r2SCAN meta-GGA predicts that scandium(III) sulfide [Pnma] (calculated at 600 K) has a median MFP of heat-carrying phonons of 3.4 nm, a median speed of heat-carrying phonons of 2.9 km/s and a median phonon lifetime (heat-carrying modes) of 1.2 ps.
r²SCAN with HSE06 band edges gives a Si substitutional on vanadium (Si_V) in sulvanite-type copper vanadium selenide (Δμ at the growth limit of lowest defect ΔH_f) (remark: further charges may be stable) a defect formation energy at mid-gap of 0.91 eV.
PBEsol+D3(BJ) predicts that a substitutional Sb dopant (Sb_C) in diamond (carbon) (1 in every 32 substituted) has a substitution energy E_sub of 14.17 eV.
r²SCAN+rVV10 gives C₁₈H₃₀N₄O₈S₂ [P1̄] an electron mass 2° off the a-axis of 1.3 m_e and a m_e* (4° from [001]) of 4.5 m_e.
RPBE gives Th₂SbTe(101̄4) surface [R3̄m] a RPBE E_ads(N₂, molecular) of -0.20 eV.
HSE06 hybrid DFT predicts that rubidium gallium aluminum oxide (Rb₂GaAlO₄) [I4̄] has a computed minimum direct band gap of 5.339 eV.
HSE06 hybrid DFT gives zinc orthostannate [I4̄2m] an atomic volume of 14.6 Å³/atom.
r2SCAN meta-GGA predicts that YAg₈Al₄ intermetallic [I4/mmm] has a V_zz(Y) of 1.39 ×10²¹ V/m², a (V_xx − V_yy)/V_zz at the Y site of 0.00, a V_zz(Al) of -0.74 ×10²¹ V/m², a (V_xx − V_yy)/V_zz at the Al site of 0.40, an abs(C_Q) for Al of 2.61 MHz and a highest nuclear quadrupole resonance frequency of aluminum of 0.760 MHz.
r²SCAN with HSE06 band edges predicts that a N substitutional on O (N_O) in SrZn₂(AsO₄)₂ [P2₁/c] (4e (0.28, 0.63, 0.0), under optimal growth conditions for forming this defect) has a defect formation energy at mid-gap of 3.62 eV.
HSE06 hybrid DFT gives calcium tantalum oxide (Ca₂TaO₃) [Immm] (under an applied pressure of 12 GPa) a computed VBM–CBM gap of 0.00 eV.
BEEF-vdW gives Mn₂Co₃Al intermetallic [Cmmm] a heat of formation of -0.25 eV per atom.
r²SCAN+U gives barium gadolinium nickel oxide (BaGd₂NiO₅) [Immm] an elastic constant C11 of 274 GPa, an elastic constant C12 of 57.9 GPa, an elastic constant C13 of 110 GPa, an elastic constant C22 of 262 GPa, an elastic constant C23 of 70.7 GPa and an elastic constant C33 of 243 GPa.
r²SCAN with HSE06 band edges gives a N vacancy defect (Vac_N) in indium aluminum nitride (InAlN₂) [Pna2₁] (lattice site 4a (0.1 0.15 0.41), host decomposition products as atomic reservoirs) a defect formation energy at mid-gap of 1.86 eV.
r2SCAN meta-GGA predicts that zirconium copper carbide (Zr₃Cu₃C) [Fd3̄m] has a DOS(E_F) of 0.63 per eV per atom.
r²SCAN+rVV10 predicts that rubidium thallium arsenide (Rb₃Tl₃As₂) [Cmcm] has a heat of formation of -0.36 eV per atom.
r2SCAN meta-GGA gives strontium silver nitride (Sr₄Ag₂N) [I4/mmm] an interband part of Im ε(ω) at a photon energy of 0.5 eV of 17, an interband part of Im ε(ω) at a photon energy of 0.75 eV of 13, an interband part of Im ε(ω) at a photon energy of 1 eV of 25, an interband part of Im ε(ω) at a photon energy of 1.25 eV of 23, an interband part of Im ε(ω) at a photon energy of 1.5 eV of 6.6 and an interband part of Im ε(ω) at a photon energy of 2 eV of 6.8.